compound	symmetry	method	absorption of a small sphere in water (400 to 700 nm) [μm²/μm³]	absorption of a small sphere in water (700 to 1350 nm) [μm²/μm³]
CuIrZr4	Cmmm	DFT (r2SCAN)	14	3.8
Ag2AuAsSe4	I-4	r²SCAN+rVV10	10	7.4
Rh2NiNb	P4/mmm	DFT (r2SCAN)	6.3	2.1
Pd3MgSc2	P-3m1	DFT (r2SCAN)	33	3.8
Al4ZnAg7	C2/m	DFT (r2SCAN)	15	3.8
Zr6RuRh5	Cmmm	DFT (r2SCAN)	16	6.6
ZnNi4La	F-43m	DFT (r2SCAN)	18	3.9
Y2MgIr3Si4	P-4m2	DFT (r2SCAN)	23	5.8
Ni3La4Sb8	I-42m	r²SCAN+rVV10	20	6.2
Ni2Sr2GeN	Immm	DFT (r2SCAN)	28	4.8
Al2V3N	P4132	DFT (r2SCAN)	14	5.2
LaAuSnS	R-3m	r²SCAN+rVV10	17	7.6
BiGa2Ca	P4/mmm	DFT (r2SCAN)	11	2.5
Ni6InAs	P4/mmm	DFT (r2SCAN)	20	2.7
Ni2NdP2	I4/mmm	DFT (r2SCAN)	18	6.1
IrRuNi2	Cm	DFT (r2SCAN)	7.5	1.8
YSb4Te7	P-3m1	r²SCAN+rVV10	9.2	2.3
GaNiRh2	Fm-3m	DFT (r2SCAN)	13	3.1
Cu4MgNd	F-43m	DFT (r2SCAN)	21	4.1
Zr5Si4	P63/mcm	DFT (r2SCAN)	13	4.9
NiAs-type VP	P63/mmc	DFT (r2SCAN)	14	4.4
Sn2InZr	P4/mmm	DFT (r2SCAN)	13	3.6
YNi3Cu2	P6/mmm	DFT (r2SCAN)	18	3.9
TaHfB4	Immm	DFT (r2SCAN)	20	4.3
In3Sc2Ca	P4/mmm	DFT (r2SCAN)	17	5.0
WMo2NiB3	Cmcm	DFT (r2SCAN)	12	4.0
BiAlSr	Pnma	r²SCAN+rVV10	12	3.0
NiCuTe2	P-4m2	r²SCAN+rVV10	33	7.2
Sc4NiPd2Ag	R-3m	DFT (r2SCAN)	28	8.3
VNbCP	P63mc	DFT (r2SCAN)	13	5.1
Cu4Y3Ca	R-3m	DFT (r2SCAN)	32	5.9
La2MgZn4Al3	P-4m2	DFT (r2SCAN)	14	5.6